DFT results

CaAgI3 [C2/m] was studied in r²SCAN+rVV10, where its cell volume V (20 atoms) equals 745.0 Å³. C5H10N2Te2 [C2/c] was studied in r²SCAN+D3(BJ), where its cell volume V equals 814.4 Å³, its number of formula units Z equals 4 and its volume per atom equals 10.72 Å³.